First-principles data

Y2Ag2Mg2Ga (Cm) by PET-MAD-S 1.6 (machine-learned potential) -> conventional cell volume 307.5 Å³, number of atoms in the cell 14, volume per atom 21.96 Å³
Hf₃Zr₂TiN₆ (P2/m) by DFT-PBEsol -> unit cell volume 134.5 Å³, number of formula units Z 1, volume per atom 11.21 Å³
Ti₅SiCN₃ (Imm2) by DFT-PBEsol -> unit cell volume 213.5 Å³, number of atoms in the cell 20
Ba₅Ag₂N₂ (C2/m) by r²SCAN+rVV10 -> cell volume (Z = 2) 625.9 Å³
TaNbC₂ (R-3m) by DFT-PBEsol -> volume of the unit cell (hexagonal axes, 12 atoms) 131.8 Å³
MoRuCo (P6₃/mmc) by MACE-MPA-0 (machine-learned potential) -> cell volume 79.71 Å³, number of atoms in the cell 6
C₁₂H₄I₄O₂S₄ (P-1) by rVV10 -> unit-cell volume 434.7 Å³, number of formula units Z 1, volume per atom 16.72 Å³
MnAl₂I₆Br₂ (C2/m) by r²SCAN+U+rVV10 -> unit cell volume 830.7 Å³, number of formula units Z 2